{"formula": "MgSn2O5", "sg": "Cmcm", "case": "interstitial O", "xc": "r2SCAN with HSE06 band edges", "unpaired electrons (charge +2)": 0.00, "unpaired electrons (charge +1)": 1, "unpaired electrons (charge 0)": 0.00, "unpaired electrons (charge -2)": 0.00}
{"formula": "stannite Cu2BeSnS4", "case": "Sn on the Cu site (Sn_Cu)", "xc": "r2SCAN with HSE06 band edges", "remark": "further charges may be stable", "unpaired electrons (charge +3)": 0.00, "unpaired electrons (charge +2)": 1, "unpaired electrons (charge +1)": 0.00}